First-principles data

crystal; space group; method; unit cell volume [Å³]; number of atoms in the cell
Li2SbSe3; C2/m; DFT (r2SCAN); 513.4; 24